First-principles data

Q: What does the study of a defect (r2SCAN+rVV10, against HSE06's band edges, with one trapped carrier's self-interaction removed) give for a Sn-on-Si substitution (SnSi) in Ba3SiS5 (Pnma)?
A: The ΔE_f of the defect at midgap under optimal growth conditions for its formation is 0.41 eV.

Task: estimate the the study of a defect (r2SCAN+rVV10, against HSE06's band edges, with one trapped carrier's self-interaction removed) result for a Pb-on-Bi substitution (PbBi) in Sr4Bi2O (I4mm).
Answer: ΔE_f of the defect at midgap under optimal growth conditions for its formation 0.33 eV

Task: estimate the the study of a defect (r2SCAN, against HSE06's band edges) result for an Au-on-Sn substitution (AuSn) in TiSn7O16 (Immm).
Answer: ΔE_f of the defect at midgap under optimal growth conditions for its formation 3.04 eV

Q: What does the study of a defect (r2SCAN+rVV10, against HSE06's band edges) give for a H interstitial (H_i) in ScTeI (Pmmn)?
A: The ΔE_f of the defect at midgap under optimal growth conditions for its formation is 1.75 eV.

Q: What does the study of a defect (r2SCAN, against HSE06's band edges) give for F on Te's site in Cd2OTe (I-42d)?
A: The ΔE_f of the defect at midgap under optimal growth conditions for its formation is -0.35 eV.

Task: estimate the the study of a defect (r2SCAN+rVV10, against HSE06's band edges, with one trapped carrier's self-interaction removed) result for Zn on Ga's site in GaSeI (I41/a).
Answer: ΔE_f of the defect at midgap under optimal growth conditions for its formation 0.47 eV

Q: What does the study of a defect (r2SCAN, against HSE06's band edges, with one trapped carrier's self-interaction removed) give for the Mg vacancy (VMg) in MgGaAlO4 (P4122)?
A: The ΔE_f of the defect at midgap under optimal growth conditions for its formation is 2.44 eV.